First-principles data

With MACE-MPA-0 (machine-learned potential), we obtain for tetragonal Ta-Ru-Al compound Ta₂RuAl₅ (space group #123) a cell volume V (8 atoms) of 124.4 Å³. Calculations on Pd10Au2SeS (space group I4/mmm) with PBEsol yield a cell volume V of 433.1 Å³ and a number of formula units Z of 2. With r2SCAN, we obtain for wurtzite GaP (space group P63mc) a cell volume V of 81.04 Å³ and a number of atoms in the cell of 4. Calculations on FrAgF4 (space group Immm) with r2SCAN yield a cell volume V (24 atoms) of 456.2 Å³. With r²SCAN+rVV10, we obtain for orthorhombic Ti₃N₂ (titanium nitride) (space group #71) a cell volume V of 112.7 Å³, a number of formula units Z of 2 and a volume per atom of 11.27 Å³. Calculations on orthorhombic LiInS (lithium indium sulfide) (space group #63) with PBEsol yield a cell volume V (12 atoms) of 262.6 Å³. With HSE06, we obtain for scheelite-type ZrSiO₄ a cell volume V of 234.7 Å³ and a number of atoms in the cell of 24. Calculations on orthorhombic InGa₂P₃ (indium gallium phosphide) (space group #44) with PET-OMat-S (machine-learned potential) yield a cell volume V of 271.1 Å³ and a number of formula units Z of 2. With SevenNet-l3i5 (machine-learned potential), we obtain for hexagonal Ti-Pt-Ni-Al compound Ti₂PtNiAl₂ (space group #187) a cell volume V of 89.22 Å³ and a number of formula units Z of 1. Calculations on orthorhombic Na₆CrO₄(O₂)₂ (space group #31) with r2SCAN yield a cell volume V (Z = 2) of 382.2 Å³. Calculations on orthorhombic Rb₃ClBr₂ (space group #71) with r²SCAN+D3(BJ)-ATM yield a cell volume V of 466.7 Å³, a number of atoms in the cell of 12 and a volume per atom of 38.89 Å³. With r2SCAN, we obtain for rhombohedral Mg₂ScSbO₆ (space group #146) a cell volume V (hexagonal axes) of 329.4 Å³ and a number of formula units Z of 3. With PBEsol+D3(BJ), we obtain for α-Al a cell volume V (4 atoms) of 62.17 Å³. Calculations on tetragonal Pd-Zn-Ag-Cu compound PdZnAgCu (space group #99) with MS-PBEl yield a cell volume V (Z = 1) of 56.81 Å³. Calculations on triclinic BaAsP₂ (space group #2) with mBEEF yield a cell volume V of 212.5 Å³ and a number of atoms in the cell of 8. Calculations on La3Pt2 (space group R-3) with r2SCAN yield a cell volume V (hexagonal axes, Z = 9) of 1257 Å³. With WC, we obtain for beta-SiC a cell volume V (Z = 4) of 84.01 Å³. With vdW-DF-cx, we obtain for hexagonal InTe (indium telluride) (space group #194) a cell volume V (8 atoms) of 287.9 Å³. With PET-OMat-S (machine-learned potential), we obtain for hexagonal Mn-Ni-Al compound MnNiAl (space group #194) a cell volume V of 75.12 Å³, a number of atoms in the cell of 6 and a volume per atom of 12.52 Å³. With PET-OMat-S (machine-learned potential), we obtain for tetragonal U-Cd compound UCd (space group #123) a cell volume V of 44.19 Å³ and a number of atoms in the cell of 2. With optB88-vdW, we obtain for trigonal W₂SeTe₃ (space group #156) a cell volume V of 153.8 Å³ and a number of formula units Z of 1. With r2SCAN, we obtain for cubic Sc-Pt-Ga compound Sc₄PtGa₁₂ (space group #229) a cell volume V of 578.7 Å³, a number of formula units Z of 2 and a volume per atom of 17.02 Å³. Calculations on Ga3AlP4 (space group Cm) with r2SCAN yield a cell volume V of 328.7 Å³, a number of formula units Z of 2 and a volume per atom of 20.55 Å³. With GFN1-xTB (tight binding), we obtain for trigonal Ga₆N₅P (space group #156) a cell volume V of 176.1 Å³ and a number of formula units Z of 1.